Calculated properties

crystal & symmetry & theory & electron density of states mass [m_e] & effective density of conduction states at 300 K [per cm³] & distance to the next conduction band [eV] & hole mass [m_e] & hole density of states mass [m_e] & effective density of valence states at 300 K [per cm³] \\
\hline
trigonal NaSrSmCl$_6$ & #163 & r²SCAN+rVV10 & 4.3 & 2.3e+20 & 0.00 & 4.0 & 5.6 & 3.4e+20 \\